First-principles data

Crystal  Space group  System  Method  Surface ionization energy [eV]
AgAuF5  P-1, triclinic  (010) surface plane, outermost layer a half layer of Au, subsurface F, from the bulk band edges  HSE06 hybrid DFT  9.58